Simulation summary

monoclinic Sc4As2Se3 (space group C2/m, no. 12) was studied in GGA-PBEsol, where its cell volume equals 397.0 Å³ and its number of formula units Z equals 2.
CaF2-type NiSi2 was studied in r²SCAN, where its conventional cell volume (12 atoms) equals 157.3 Å³.
tetragonal PbCdCuAgSe4 (space group I-4, no. 82) was studied in GGA-PBEsol, where its cell volume V (Z = 2) equals 420.9 Å³.
Within EAM (force field), trigonal intermetallic PdFe (space group P-3m1, no. 164) is found to have a unit-cell volume of 53.69 Å³ and a number of atoms in the cell of 4.
tetragonal intermetallic Ru2NiCu (space group P4/mmm, no. 123) was studied in r²SCAN, where its unit-cell volume equals 49.49 Å³ and its number of formula units Z equals 1.
hexagonal AgYO2 (silver yttrium oxide) (space group P63/mmc, no. 194) was studied in GGA-PBEsol, where its cell volume V (Z = 2) equals 129.1 Å³ and its volume per atom equals 16.13 Å³.
monoclinic Hf2Ti2N3 (hafnium titanium nitride) (space group C2/m, no. 12) was studied in GGA-PBEsol, where its volume of the unit cell equals 165.3 Å³ and its number of atoms in the cell equals 14.
rutile TiO2 was studied in PET-MAD-S 1.6 (machine-learned potential), where its unit cell volume (6 atoms) equals 62.39 Å³ and its volume per atom equals 10.40 Å³.
Within r²SCAN, MgAgAs-type SnNiHf is found to have a volume of the conventional unit cell (12 atoms) of 224.4 Å³.
Within HSE, rhombohedral WCdZnCaO6 (space group R3, no. 146) is found to have a unit-cell volume (hexagonal axes, 30 atoms) of 379.7 Å³.
Within HSE, tetragonal intermetallic Cr12Ga2Sn (space group I4/m, no. 87) is found to have a cell volume of 361.2 Å³, a number of formula units Z of 2 and a volume per atom of 12.04 Å³.
CuSnBi (space group F-43m) was studied in DFT-LDA, where its cell volume equals 278.8 Å³, its number of atoms in the cell equals 12 and its volume per atom equals 23.23 Å³.
HfTiN2 (space group R-3m) was studied in r2SCAN+rVV10, where its cell volume V (hexagonal axes) equals 126.5 Å³ and its number of atoms in the cell equals 12.
tetragonal Li2CrO4 (lithium chromium oxide) (space group I-42d, no. 122) was studied in r²SCAN, where its unit cell volume equals 322.6 Å³ and its number of atoms in the cell equals 28.
Within r²SCAN, triclinic LiCuNi2O4 (lithium copper nickel oxide) (space group P-1, no. 2) is found to have a cell volume of 71.52 Å³ and a number of formula units Z of 1.
Within r²SCAN, monoclinic intermetallic CaIn2Bi (space group C2/m, no. 12) is found to have a conventional cell volume (Z = 2) of 224.4 Å³.